Computed values

crystal, space group, functional, result
Zn5Al2S8, "I-4m2, #119", r2SCAN, field gradient Vzz (Al) -1.93 ×10²¹ V/m²; field gradient's asymmetry (Al) 0.76; quadrupole coupling size (Al) 6.83 MHz; highest NQR line (Al) 1.88 MHz
Sb2Te3, "Fdd2, #43", r2SCAN+rVV10, field gradient Vzz (Sb) -8.18 ×10²¹ V/m²; quadrupole coupling size (Sb) 107 MHz; highest NQR line (Sb) 32.2 MHz
Rb2NiMnS4, "Fddd, #70", r2SCAN+rVV10, field gradient Vzz (Rb) 2.72 ×10²¹ V/m²; field gradient's asymmetry (Rb) 0.48; quadrupole coupling size (Rb) 8.78 MHz; highest NQR line (Rb) 4.56 MHz; field gradient Vzz (Ni) 1.40 ×10²¹ V/m²; field gradient's asymmetry (Ni) 0.66
La2Pt3Ga2, "Cmcm, #63", r2SCAN, field gradient Vzz (Ga) 4.06 ×10²¹ V/m²; field gradient's asymmetry (Ga) 0.98; quadrupole coupling size (Ga) 16.8 MHz; highest NQR line (Ga) 9.66 MHz